DFT results

Within PET-OMat-S (machine-learned potential), RuCoO3 in #161 (remark: not the ground state) is found to have a unit cell volume (hexagonal axes) of 316.3 Å³ and a number of atoms in the cell of 30.
Within PBE, ordered ScTa0.5Nb0.5Se3 in #146 is found to have a cell volume V (hexagonal axes, 30 atoms) of 677.6 Å³.
Within HSE06, Mg6Pd2AlGa in Pmm2 is found to have a unit cell volume of 192.5 Å³ and a number of formula units Z of 1.
Within r2SCAN, Ti5C4O in #166 is found to have a cell volume (hexagonal axes) of 303.0 Å³ and a number of atoms in the cell of 30.
Within MACE-MPA-0 (machine-learned potential), Sn2Pd2Cu3Ag in #160 is found to have a unit-cell volume (hexagonal axes, 24 atoms) of 385.0 Å³ and a volume per atom of 16.04 Å³.
Within PET-OMat-S+D3(BJ) (machine-learned potential), Ga3PAs2 in #186 is found to have a unit-cell volume (Z = 2) of 264.0 Å³.
NbLaO4 in #13 was studied in SevenNet-l3i5 (machine-learned potential), where its unit-cell volume equals 169.2 Å³ and its number of atoms in the cell equals 12.
Zn3Hg2Pb3S8 in #156 was studied in PBEsol, where its cell volume equals 408.7 Å³ and its number of atoms in the cell equals 16.
Within PBEsol, TiLi2Ag2S4 in #121 is found to have a unit-cell volume (Z = 2) of 363.1 Å³.
Hg3CdSe2Te2 in R3m was studied in r2SCAN+D4, where its unit cell volume (hexagonal axes) equals 766.2 Å³, its number of formula units Z equals 3 and its volume per atom equals 31.92 Å³.
Within LDA, Al3Pt2Y in #191 is found to have a volume of the conventional unit cell of 101.0 Å³, a number of formula units Z of 1 and a volume per atom of 16.83 Å³.
CrCoLa2O6 in #148 was studied in HSE06, where its unit cell volume (hexagonal axes) equals 337.8 Å³ and its number of formula units Z equals 3.
Within r2SCAN, Ru2CrV in #123 is found to have a unit cell volume (Z = 1) of 53.54 Å³.
Within r2SCAN, In in #139 is found to have a unit cell volume of 52.55 Å³ and a number of atoms in the cell of 2.
In4BAs4Sb in #160 was studied in PBEsol, where its cell volume (hexagonal axes) equals 795.5 Å³, its number of formula units Z equals 3 and its volume per atom equals 26.52 Å³.
Within r2SCAN, Mn2NbTi3 in #123 is found to have a cell volume V of 88.80 Å³, a number of formula units Z of 1 and a volume per atom of 14.80 Å³.